r²SCAN run on Sc3MgGa12 (space group P4/mmm, No. 123) finished: states at the Fermi level = 0.43 per eV per atom
r²SCAN run on CuAsSe (space group Pnma, No. 62) finished: states at the Fermi level = 0.089 per eV per atom
r2SCAN+U run on Mn2O3F (space group C2, No. 5) finished: states at the Fermi level = 0.17 per eV per atom
r²SCAN run on MgPdIn (space group Pnma) finished: states at the Fermi level = 0.33 per eV per atom
r2SCAN+rVV10 run on Sr2PtAl (space group R3m, No. 160) finished: states at the Fermi level = 0.79 per eV per atom
r²SCAN run on Nb2CrMn (space group P4/mmm, No. 123) finished: states at the Fermi level = 0.49 per eV per atom
r²SCAN run on Mg2IrPt (space group Fm-3m, No. 225) finished: states at the Fermi level = 0.30 per eV per atom
r2SCAN+rVV10 run on Tl3InSn3S8 (space group R-3m, No. 166) finished: states at the Fermi level = 0.52 per eV per atom